Computed values

Q: What does r²SCAN with HSE06 band edges give for Ba on K's site in K5Y2Si4O13F (P21/m) (site 2e at 0.3 0.25 0.49) (remark: further charges may be stable)?
A: The unpaired electron count at charge +1 is 0.00 and the unpaired electron count at charge 0 is 1.